DFT results

Task: estimate the r2SCAN+U result for Cr2OF5 (C2).
Answer: unit cell volume 180.3 Å³ and number of formula units Z 2

Task: estimate the LAK result for MgZn3Se4 (Pmm2).
Answer: cell volume V (8 atoms) 195.8 Å³